a-Ta-Si (40 at.% Si, balance Ta) / r2SCAN (remark: a learned potential made the glass; not converged) / thermoelectric power (TEP) at 300 K -1.8 uV/K
Ni<sub>0.66</sub>W<sub>0.34</sub> metallic glass / r2SCAN (remark: a learned potential made the glass; some cells are partly ordered; not converged) / thermoelectric power (TEP) at 300 K 1.6 uV/K